DFT results

At the r2SCAN level, FePd2Ag (P4/mmm) shows a net magnetization of 0.97 μB/atom.
At the r2SCAN level, CuHgPu2O8 (Pm) shows a net magnetization of 0.00 μB/atom.
According to PBEsol, ReFe2Ni (P4/mmm) (under 2.5 GPa) (remark: doubtful: it relaxed to a cell whose proportions differ from the given one's by over 8%) has a net magnetization of 0.27 μB/atom.
According to r2SCAN, HfCoNiIn (F-43m) has a net magnetization of 0.49 μB/atom.
According to r2SCAN+U, ZnCoF5 (P2_1/c) has a net magnetization of 0.00 μB/atom.
According to r2SCAN, Sr3Ag4Sb4 (Immm) has a net magnetization of 0.00 μB/atom.
At the r2SCANh level, Cu8In7CrSe8S8 (C2) shows a net magnetization of 0.09 μB/atom.
According to r2SCAN+rVV10, hexagonal cadmium sulfide has a net magnetization of 0.00 μB/atom.
At the r2SCAN+rVV10 level, Ba3TaAs3Se (R3m) shows a net magnetization of 0.00 μB/atom.
According to r2SCAN+U, olivine lithium cobalt arsenate has a net magnetization of 0.00 μB/atom.
At the r2SCAN level, SrCd4O5 (I4/m) shows a net magnetization of 0.00 μB/atom.
At the r2SCAN level, Y2HfN3 (Immm) shows a net magnetization of 0.00 μB/atom.